| compound | space group | method | result |
|---|---|---|---|
| AlInO3 | Pm-3m, cubic | DFT (PBEsol) | unit cell volume (Z = 1) 50.09 Å³; volume per atom 10.02 Å³ |
| CaMgRa2Se4 | P2/m, monoclinic | PET-MAD-S 1.6+D3(BJ) (machine-learned potential) | unit cell volume 244.1 Å³; number of formula units Z 1 |
| Hf2O8TiZr | P2/m, monoclinic | MACE-MPA-0 (machine-learned potential) | unit cell volume 148.2 Å³; number of formula units Z 1 |
| Ge4Si3Sn5 | P3m1, trigonal | GFN1-xTB (tight binding) | unit cell volume (12 atoms) 326.6 Å³; volume per atom 27.21 Å³ |
| Br2HNaZn | Pmmm, orthorhombic | DFT-LDA | unit cell volume (Z = 1) 93.45 Å³; volume per atom 18.69 Å³ |
| Ag2CaLi2P2 | R-3m, rhombohedral | r2SCAN meta-GGA | unit cell volume (hexagonal axes) 367.0 Å³; number of atoms in the cell 21; volume per atom 17.48 Å³ |
| LaMnRhSi2 | I-4m2, tetragonal | r2SCAN meta-GGA | unit cell volume (10 atoms) 177.9 Å³ |
| CuNa2S4Sb | I-4, tetragonal | HSE06 hybrid DFT | unit cell volume (Z = 2) 394.9 Å³ |